First-principles data

* Lu2V3Ge4 (space group P2_1/c): DFT (PBE) magnetic moment 0.00 μB/formula unit
* Bi5As11O23 (space group P1): r2SCAN+rVV10 total spin moment per formula unit 0.00 μB
* Mg2Hf3TiCo2Ni4Sb6 (space group P3m1): DFT (r2SCAN) magnetic moment 0.00 μB/formula unit
* NaLiMg2F6 (space group R3): DFT (r2SCAN) net magnetic moment per f.u. 0.00 Bohr magnetons
* hexagonal Gd2O3 (space group P-3m1): WC (remark: other calculations of this phase find no net moment) total magnetic moment 14.0 μB per formula unit
* La3Fe2Sn7 (space group Cmmm): DFT (PBEsol) (remark: other calculations of this phase find no net moment) net magnetic moment 2.05 μB per formula unit
* Sr2TiPd4Sb3 (space group P-4m2): DFT (r2SCAN) net magnetic moment per f.u. 1.23 Bohr magnetons
* BaSrF4 (space group P4/mmm): DFT (r2SCAN) net magnetic moment per f.u. 0.00 Bohr magnetons
* C4H12F2CuN20 (space group P4nc): r2SCAN-L (remark: another spin order may be lower) net magnetic moment 1.00 μB/formula unit
* Ca2MnO3 (space group Pmmn): r2SCAN+U magnetic moment per formula unit 0.00 μB
* PaRuSi2 (space group Cmcm): DFT (r2SCAN) magnetic moment per formula unit 0.00 μB
* Na3CrF6 (space group P2_1/c): r2SCAN+U (remark: the magnetic order is undecided) total magnetic moment 3.0 μB per formula unit
* YRh3O6 (space group P2_12_12_1): DFT (r2SCAN) total magnetic moment 0.00 μB/formula unit
* CsTa2O5F (space group Imma): r2SCAN+rVV10 magnetic moment 0.00 μB/formula unit
* Mg24Zn4Ni3GeO32 (space group I4/mmm): r2SCAN+U (remark: the magnetic order is undecided) M_tot 2.00 μB per formula unit
* Ta4VS8 (space group Cm): DFT (r2SCAN) (remark: another spin order may be lower) total spin moment 2.99 μB/formula unit
* LiTaWO6 (space group P4_2nm): DFT (r2SCAN) magnetic moment 0.00 μB/formula unit
* Zn3BeS4 (space group I-42m): HSEsol total spin moment per formula unit 0.00 μB
* LaNpF6 (space group Amm2): DFT (r2SCAN) (remark: the magnetic order is undecided) total magnetic moment per formula unit 4.0 μB
* CdZnS2 (space group Pmn2_1): r2SCAN+rVV10 net magnetic moment 0.00 μB/formula unit
* AgMgF5 (space group Imma): DFT (r2SCAN) magnetic moment 0.00 μB per formula unit
* KSiBO4 (space group Pna2_1): DFT (r2SCAN) magnetic moment 0.00 μB per formula unit
* InFe3Ir4O14 (space group R-3m): DFT (PBEsol) (remark: not the ground state) net magnetic moment 10.62 μB per formula unit
* Pb3ZnGe4SiO14 (space group P3): DFT (r2SCAN) magnetic moment per formula unit 0.00 μB
* Tl4In3AlS8 (space group Cc): r2SCAN+rVV10 magnetic moment per formula unit 0.00 μB
* Ti7V2Sn2C8 (space group P-3m1): DFT (r2SCAN) net magnetic moment per f.u. 0.00 Bohr magnetons
* Ba2Pt2H (space group Pmmn): DFT (r2SCAN) net magnetic moment per f.u. 0.00 Bohr magnetons
* Cs2AuI (space group Fm-3m): r2SCANh M_tot 0.00 μB per formula unit
* BaCu2S2 (space group I4/mmm): DFT (r2SCAN) net magnetic moment 0.00 μB per formula unit
* AuGaO2 (space group P6_3/mmc): DFT (r2SCAN) net magnetic moment 0.00 μB per formula unit
* SrScGa (space group P4/nmm): DFT (r2SCAN) net magnetic moment per f.u. 0.00 Bohr magnetons
* MoInF6 (space group Fm-3m): DFT (r2SCAN) net magnetic moment 3.00 μB per formula unit